Calculated properties

ZnS2O6F2 (space group #147) by r2SCAN+U, scaled to measurement -> energy of Mn²⁺'s emission from r2SCAN+U 2.01 eV
Cs3ZnBr5 (space group #140) by r2SCAN+U, scaled to measurement -> energy of Mn²⁺'s emission from r2SCAN+U 2.34 eV
Mg2ZnS3 (space group Cc) by r2SCAN+U, scaled to measurement -> energy of Mn²⁺'s emission from r2SCAN+U 2.28 eV
Li2Ag3Zn2AlF12 (space group #88) by r2SCAN+U, scaled to measurement -> energy of Mn²⁺'s emission from r2SCAN+U 2.09 eV
Mg2PtO4 (space group #91) by r2SCAN+U, scaled to measurement -> energy of Mn²⁺'s emission from r2SCAN+U 2.09 eV
K2Mg2ZnO4 (space group #15), ion: Mn2+, site: Mg by r2SCAN+U, scaled to measurement (remark: relaxed in a mixed state, so perhaps too high) -> energy of Mn²⁺'s emission from r2SCAN+U 2.29 eV